DFT results

| compound | symmetry | method | electron effective mass m* [m₀] |
|---|---|---|---|
| tetragonal AgAlGeTe₄ | I4̄ | r²SCAN+rVV10 | 0.41 |
| monoclinic BaTi₂F₁₀ | C2/c | r2SCAN | 8.10 |
| cubic Na₂LiSb | F4̄3m | LDA | 0.26 |
| CoGaWO6 | P42nm | r²SCAN+U | 1.30 |
| Ag3Rh2NpS6 | C2/m | r2SCAN | 0.70 |
| ZnAl2S4 | P-3m1 | r²SCAN+D3(BJ) | 0.59 |
| cubic Co₃MnSe₄ | P4̄3m | r2SCAN | 1.40 |
| orthorhombic Na₂PbBr₄ | Cmmm | rev-vdW-DF2 | 0.52 |